First-principles data

Crystal; Symmetry; Functional; Result
C12H12HgN6O8; P-1; r²SCAN+rVV10; "energy above hull 385 meV/atom; cohesive energy 4.69 eV/atom; density 2.46 g/cm³; formation energy with spin-orbit coupling -0.257 eV/atom"
C8H6BCl2N; P-1; r²SCAN+rVV10; "energy above hull 320 meV/atom; cohesive energy 5.05 eV/atom; density 1.60 g/cm³"
Be3SrO4; P-62c; r2SCAN; "energy above hull 0.0 meV/atom; cohesive energy 6.06 eV/atom; density 3.65 g/cm³"
ZrFeSbO6; P312; r²SCAN+U; "energy above hull 53 meV/atom; density 5.82 g/cm³; formation energy with spin-orbit coupling -2.352 eV/atom"
MoBiAgO5; C2/c; r2SCAN; "energy above hull 148 meV/atom; cohesive energy 4.53 eV/atom; density 5.44 g/cm³; formation energy with spin-orbit coupling -1.343 eV/atom"
NaLi4Cl5; C2/m; r2SCAN; "energy above hull 12 meV/atom; cohesive energy 3.45 eV/atom; density 2.12 g/cm³"
CoTl5Cl8; I-4m2; r²SCAN+U+rVV10; "energy above hull 152 meV/atom; density 4.77 g/cm³; formation energy with spin-orbit coupling -0.903 eV/atom"
Tl2SeBr2Cl4; I4/mmm; r²SCAN+rVV10; "energy above hull 3 meV/atom; cohesive energy 2.51 eV/atom; density 5.31 g/cm³; formation energy with spin-orbit coupling -0.729 eV/atom"
Sr3Sb4; Fdd2; r²SCAN+rVV10; "energy above hull 11 meV/atom; cohesive energy 3.44 eV/atom; density 5.15 g/cm³; formation energy with spin-orbit coupling -1.016 eV/atom"
SnAlSrH; P3m1; r2SCAN; "energy above hull 0.0 meV/atom; cohesive energy 3.29 eV/atom; density 4.34 g/cm³; formation energy with spin-orbit coupling -0.546 eV/atom"
Pt2PdCs2S4; Fmmm; r²SCAN+rVV10; "energy above hull 0.0 meV/atom; cohesive energy 4.28 eV/atom; density 6.29 g/cm³; formation energy with spin-orbit coupling -0.877 eV/atom"
MgAg4F6; P4/mnc; r2SCAN; "energy above hull 75 meV/atom; cohesive energy 3.50 eV/atom; density 6.20 g/cm³"